Calculations on electrons in Ga₂MoO₆ (P4₂/mnm) with HSE06+SOC yield a peak thermoelectric power factor per relaxation time at 300 K of 4.3 ×10¹⁰ W/(m K² s), a peak thermoelectric power factor per relaxation time at 600 K of 12 ×10¹⁰ W/(m K² s) and a peak thermoelectric power factor per relaxation time at 900 K of 21 ×10¹⁰ W/(m K² s).
With r2SCAN, we obtain for SrS₃O₉ (P2₁) a S–O nearest-neighbor distance of 1.44 angstrom and a Sr–O nearest-neighbor distance of 2.56 angstrom.